Simulation summary

Compound	Space group	Method	Result
Mg3TiCo2	Fd-3m, no. 227	DFT (r2SCAN)	main component Vzz of the EFG tensor at Mg -1.74 ×10²¹ V/m²; electric field gradient asymmetry η at the magnesium nucleus 0.65; magnitude of the Mg quadrupole coupling constant 8.38 MHz; highest pure quadrupole resonance frequency of magnesium 2.35 MHz; main component Vzz of the EFG tensor at Ti -2.82 ×10²¹ V/m²; electric field gradient asymmetry η at the titanium nucleus 0.00
Tl4GeCl6	Cc, no. 9	r²SCAN+rVV10	main component Vzz of the EFG tensor at Ge -11.1 ×10²¹ V/m²; electric field gradient asymmetry η at the germanium nucleus 0.30; magnitude of the Ge quadrupole coupling constant 52.4 MHz; highest pure quadrupole resonance frequency of germanium 8.67 MHz
CaZrSb2	R-3m, no. 166	r²SCAN+rVV10	main component Vzz of the EFG tensor at Ca 0.23 ×10²¹ V/m²; electric field gradient asymmetry η at the calcium nucleus 0.00; magnitude of the Ca quadrupole coupling constant 0.228 MHz; highest pure quadrupole resonance frequency of calcium 0.049 MHz; main component Vzz of the EFG tensor at Zr -2.74 ×10²¹ V/m²; electric field gradient asymmetry η at the zirconium nucleus 0.00
C13H13N3O2S	P-1, no. 2	r²SCAN+rVV10	main component Vzz of the EFG tensor at S -22.8 ×10²¹ V/m²; electric field gradient asymmetry η at the sulfur nucleus 0.85; magnitude of the S quadrupole coupling constant 38.2 MHz; highest pure quadrupole resonance frequency of sulfur 21.3 MHz
Ba2Mg4InGe3	P-4m2	DFT (r2SCAN)	main component Vzz of the EFG tensor at Ba 4.66 ×10²¹ V/m²; electric field gradient asymmetry η at the barium nucleus 0.62; magnitude of the Ba quadrupole coupling constant 26.6 MHz; highest pure quadrupole resonance frequency of barium 14.1 MHz; main component Vzz of the EFG tensor at In -22.7 ×10²¹ V/m²; electric field gradient asymmetry η at the indium nucleus 0.00
Nb2CrMn	P4/mmm	DFT (r2SCAN)	main component Vzz of the EFG tensor at Nb 0.85 ×10²¹ V/m²; electric field gradient asymmetry η at the niobium nucleus 0.46; magnitude of the Nb quadrupole coupling constant 6.58 MHz; highest pure quadrupole resonance frequency of niobium 1.08 MHz; main component Vzz of the EFG tensor at Cr -0.57 ×10²¹ V/m²; electric field gradient asymmetry η at the chromium nucleus 0.00
AlPu3S6	Cmc21, no. 36	DFT (r2SCAN)	main component Vzz of the EFG tensor at Al -0.67 ×10²¹ V/m²; electric field gradient asymmetry η at the aluminum nucleus 0.19; magnitude of the Al quadrupole coupling constant 2.37 MHz; highest pure quadrupole resonance frequency of aluminum 0.705 MHz
Ca2MgPd4Sn3	P-4m2	DFT (r2SCAN)	main component Vzz of the EFG tensor at Ca 0.73 ×10²¹ V/m²; electric field gradient asymmetry η at the calcium nucleus 0.20; magnitude of the Ca quadrupole coupling constant 0.722 MHz; highest pure quadrupole resonance frequency of calcium 0.154 MHz; main component Vzz of the EFG tensor at Mg 0.62 ×10²¹ V/m²; electric field gradient asymmetry η at the magnesium nucleus 0.00
Zr2FeCu	P4/mmm	DFT (r2SCAN)	main component Vzz of the EFG tensor at Zr 3.20 ×10²¹ V/m²; electric field gradient asymmetry η at the zirconium nucleus 0.33; magnitude of the Zr quadrupole coupling constant 13.6 MHz; highest pure quadrupole resonance frequency of zirconium 4.01 MHz; main component Vzz of the EFG tensor at Fe -1.10 ×10²¹ V/m²; electric field gradient asymmetry η at the iron nucleus 0.00
Sc4GaSiC2	P-6m2, no. 187	DFT (r2SCAN)	main component Vzz of the EFG tensor at Ga -20.5 ×10²¹ V/m²; electric field gradient asymmetry η at the gallium nucleus 0.00; magnitude of the Ga quadrupole coupling constant 84.6 MHz; highest pure quadrupole resonance frequency of gallium 42.3 MHz; main component Vzz of the EFG tensor at Si -11.0 ×10²¹ V/m²; electric field gradient asymmetry η at the silicon nucleus 0.00
TlSrCdBr5	C2/c	r²SCAN+rVV10	main component Vzz of the EFG tensor at Cd -3.49 ×10²¹ V/m²; electric field gradient asymmetry η at the cadmium nucleus 0.53
K2NaGaP2	Ibam, no. 72	r²SCAN+rVV10	main component Vzz of the EFG tensor at K -1.70 ×10²¹ V/m²; electric field gradient asymmetry η at the potassium nucleus 0.13; magnitude of the K quadrupole coupling constant 2.48 MHz; highest pure quadrupole resonance frequency of potassium 1.24 MHz; main component Vzz of the EFG tensor at Na 1.22 ×10²¹ V/m²; electric field gradient asymmetry η at the sodium nucleus 0.37
YHfAg4	P4/mmm	DFT (r2SCAN)	main component Vzz of the EFG tensor at Y 0.95 ×10²¹ V/m²; electric field gradient asymmetry η at the yttrium nucleus 0.00; main component Vzz of the EFG tensor at Hf 6.16 ×10²¹ V/m²; electric field gradient asymmetry η at the hafnium nucleus 0.00; magnitude of the Hf quadrupole coupling constant 502 MHz; highest pure quadrupole resonance frequency of hafnium 108 MHz
Tl2PbMnCl6	P-1, no. 2	r²SCAN+U+rVV10	main component Vzz of the EFG tensor at Tl -4.57 ×10²¹ V/m²; electric field gradient asymmetry η at the thallium nucleus 0.58; main component Vzz of the EFG tensor at Pb 5.51 ×10²¹ V/m²; electric field gradient asymmetry η at the lead nucleus 0.50; main component Vzz of the EFG tensor at Mn 0.79 ×10²¹ V/m²; electric field gradient asymmetry η at the manganese nucleus 0.40
KNaZrSe3	C2/c, no. 15	r²SCAN+rVV10	main component Vzz of the EFG tensor at K -0.80 ×10²¹ V/m²; electric field gradient asymmetry η at the potassium nucleus 0.90; magnitude of the K quadrupole coupling constant 1.16 MHz; highest pure quadrupole resonance frequency of potassium 0.657 MHz; main component Vzz of the EFG tensor at Na -0.45 ×10²¹ V/m²; electric field gradient asymmetry η at the sodium nucleus 0.39
K2LiSbO4	I-4, no. 82	DFT (r2SCAN)	main component Vzz of the EFG tensor at Li 0.158 ×10²¹ V/m²; electric field gradient asymmetry η at the lithium nucleus 0.00; magnitude of the Li quadrupole coupling constant 0.153 MHz; highest pure quadrupole resonance frequency of lithium 0.076 MHz; main component Vzz of the EFG tensor at Sb 3.70 ×10²¹ V/m²; electric field gradient asymmetry η at the antimony nucleus 0.00
Y2Au6Zn	P-3m1, no. 164	DFT (r2SCAN)	main component Vzz of the EFG tensor at Y -2.03 ×10²¹ V/m²; electric field gradient asymmetry η at the yttrium nucleus 0.00; main component Vzz of the EFG tensor at Zn 0.08 ×10²¹ V/m²; electric field gradient asymmetry η at the zinc nucleus 0.00
Ba3Th2HfAs6	C2/m, no. 12	r²SCAN+rVV10	main component Vzz of the EFG tensor at Th 6.56 ×10²¹ V/m²; electric field gradient asymmetry η at the thorium nucleus 0.01; magnitude of the Th quadrupole coupling constant 494 MHz; highest pure quadrupole resonance frequency of thorium 148 MHz; main component Vzz of the EFG tensor at Hf 0.58 ×10²¹ V/m²; electric field gradient asymmetry η at the hafnium nucleus 0.07
Fr2AuI7	I4/mmm, no. 139	r²SCAN+rVV10	main component Vzz of the EFG tensor at Fr -0.116 ×10²¹ V/m²; electric field gradient asymmetry η at the francium nucleus 0.00
Ni3TiS4	P-43m, no. 215	DFT (r2SCAN)	main component Vzz of the EFG tensor at Ni -7.93 ×10²¹ V/m²; electric field gradient asymmetry η at the nickel nucleus 0.32; magnitude of the Ni quadrupole coupling constant 31.1 MHz; highest pure quadrupole resonance frequency of nickel 15.8 MHz; main component Vzz of the EFG tensor at Ti -0.45 ×10²¹ V/m²; electric field gradient asymmetry η at the titanium nucleus 0.51
Ce2Ir2Pb	P4/mbm, no. 127	DFT (r2SCAN)	main component Vzz of the EFG tensor at Pb 13.3 ×10²¹ V/m²; electric field gradient asymmetry η at the lead nucleus 0.00
YAlSi	Cmcm	DFT (r2SCAN)	main component Vzz of the EFG tensor at Y -0.21 ×10²¹ V/m²; electric field gradient asymmetry η at the yttrium nucleus 0.08; main component Vzz of the EFG tensor at Al -1.72 ×10²¹ V/m²; electric field gradient asymmetry η at the aluminum nucleus 0.41; magnitude of the Al quadrupole coupling constant 6.09 MHz; highest pure quadrupole resonance frequency of aluminum 1.77 MHz
Zr3Sn2	P4/mbm, no. 127	DFT (r2SCAN)	main component Vzz of the EFG tensor at Sn 9.16 ×10²¹ V/m²; electric field gradient asymmetry η at the tin nucleus 0.70
C13H10Br2N2O	C2/c, no. 15	r²SCAN+rVV10	main component Vzz of the EFG tensor at O -12.6 ×10²¹ V/m²; electric field gradient asymmetry η at the oxygen nucleus 0.82; magnitude of the O quadrupole coupling constant 7.81 MHz; highest pure quadrupole resonance frequency of oxygen 2.13 MHz; main component Vzz of the EFG tensor at N -8.90 ×10²¹ V/m²; electric field gradient asymmetry η at the nitrogen nucleus 0.30